DFT results

Crystal, Space group, Method, Result
CaAg2GeF8, Cmmm, HSE, unit cell volume 391.6 Å³; number of formula units Z 2; volume per atom 16.32 Å³
Sn4Te5S, C2/m, rVV10, unit cell volume (20 atoms) 636.3 Å³
Ta2K3AsS11, "Cc, #9", HSE06+D3, unit cell volume (68 atoms) 1574 Å³
Ta2W2Mo, C2/m, DFT-LDA, unit cell volume 160.2 Å³; number of atoms in the cell 10